Calculated properties

crystal  space group  system  functional  remark  result
monoclinic neodymium dititanate  P21  -  r2SCAN  4f levels left out  calculated band gap 3.38 eV
CoCuO4 (cobalt copper oxide)  Cmmm  -  PBEsol+SOC  -  net spin moment 0.34 μB/atom
RbBe2P3O10  C2/c  holes  r2SCAN with spin–orbit coupling  The holes are so heavy that they may hop rather than move in bands, which the calculation assumes  S at carrier concentration 1e+18 cm⁻³ and T = 900 K 808 uV/K; S at carrier concentration 1e+19 cm⁻³ and T = 900 K 610 uV/K; S at carrier concentration 1e+20 cm⁻³ and T = 900 K 411 uV/K; S at carrier concentration 1e+21 cm⁻³ and T = 900 K 206 uV/K
MnSn2F6  P-3m1  -  r2SCAN+U+rVV10  -  dNN(Sn–F) 2.11 angstrom; dNN(Mn–F) 2.13 angstrom
junction between Y0.5La0.5ScO3 and SrHf0.25Zr0.75O3 grown on SrHf0.25Zr0.75O3(001)  -  -  a dielectric-dependent hybrid with spin–orbit coupling  this method failed a lab check: barrier for electrons  Ec(SrZr0.75Hf0.25O3) - Ec(La0.5Y0.5ScO3) -0.670 eV
Zn7Se6Te  Imm2  -  PBEsol  -  Debye temperature from elastic constants 265.3 K
CN4SiSr2  C2/m  biaxial ε∥ = -0.8%, (001) plane  PBEsol  -  lowest q = 0 optical phonon frequency ν_opt (minus sign if imaginary) 101.0 cm⁻¹; ⟨ε∞⟩ 3.998; isotropically averaged refractive index n(λ → ∞) 2.000
NaYCu2P2 (sodium yttrium copper phosphide)  P-3m1  -  r2SCAN  -  Y 4d projected DOS at the Fermi level (states/eV per Y atom) 0.29; Cu 3d projected DOS at the Fermi level (states/eV per Cu atom) 0.045; P 3p projected DOS at the Fermi level (states/eV per P atom) 0.099
In4SbAsP2  I-42m  -  r2SCAN+rVV10  -  calculated density 5.28 g cm⁻³; energy relative to competing phases 30 meV/atom; atomization energy per atom 3.23 eV/atom
Cd3SiO5 (cadmium oxyorthosilicate)  P4/nmm  H interstitial defect, defect formation energy minimized over growth conditions  r2SCAN with HSE06 band edges  -  formation energy with the Fermi level at midgap -0.80 eV
Nd2MgRuO6  P21/c  -  r2SCAN  -  300 K effective density of valence-band states NV 5.8e+20 cm⁻³; spacing between the uppermost valence band and the next one of like spin 0.00 eV; energy distance to the opposite-spin VBM 0.47 eV
N2O5Zr4  I4cm  -  r2SCAN  -  lowest q = 0 optical phonon frequency ν_opt (minus sign if imaginary) 129.2 cm⁻¹
NaIr2P2 (sodium iridium phosphide)  I4/mmm  neutral Ir-site vacancy, iridium chemical potential at its upper limit  r2SCAN  -  unrelaxed formation energy E_f 1.71 eV; ΔM_tot 0.0 μB
C8H8CuN2O6  P21/c  -  r2SCAN+rVV10  -  energy above the convex hull 252 meV/atom; atomization energy per atom 4.91 eV/atom; calculated density 1.99 g cm⁻³
intermetallic HfZr5  P-62m  -  r2SCAN  -  unscreened free-carrier plasma energy ħω_p 3.71 eV; lowest unscreened intraband plasma energy over electric-field directions 3.59 eV; quasi-static Q_LSPR (−ε1/ε2) at 633 nm 0.05; solar absorptance of an opaque sample 38 %; visible light transmission (VLT) through a 10 nm film 15 %
intermetallic Sc5Pt4Ga(110) surface  P4/mmm  9.3 Å thick layer  SG4  -  density of states within about 0.2 eV of the Fermi energy 0.484 states/eV per atom
BaAl4O7 (barium aluminum oxide)  Pmn21  (100)-oriented surface, outermost layer Al, subsurface 2 O, from the bulk band edges  r2SCAN  -  surface electron affinity 2.06 eV
BaScRhO6 (barium scandium rhodium oxide)  P-31c  biaxial ε∥ = -2%, (0001) plane  r2SCAN  -  unit-cell edge length a 5.236 angstrom; lattice parameter c 11.58 angstrom; calculated density 4.604 g cm⁻³; avg. NN distance rNN 2.002 angstrom; minimum first-shell distance around Rh 1.897 angstrom; maximum first-shell Rh–neighbour separation r_max 1.897 angstrom
AgPN2  I-42d  -  r2SCAN  -  absolute value of the nuclear quadrupole coupling constant of nitrogen 2.79 MHz; highest NQR transition frequency for N 2.48 MHz
AuBaLaSTe2(011) surface  Cmcm  outermost layer Au, subsurface Te  r2SCAN+rVV10  -  change in distance of the outermost Au atoms from the slab midplane on relaxation -0.53 angstrom
intermetallic NiSnBi  R-3m  -  LDA  -  V/N 21.8 A^3/atom
CaCu2O4  I41/a  -  r2SCAN  -  electron Fröhlich coupling constant 1.11; binding energy of the electron polaron 55 meV; polaron mass for electrons 3.4 m0; αh 1.60; h⁺ polaron binding energy 80 meV; m* (hole polaron) 7.8 m0
melt-quenched amorphous hafnium lanthanum silicon oxynitride (Hf0.74La0.17Si0.09O1.166N0.5)  -  -  r2SCAN+rVV10  a learned potential made the glass  ε∞ 5.01; static dielectric constant ε0 23.1
EuINa2O6  P21/c  -  HSE06  -  calculated band gap 3.21 eV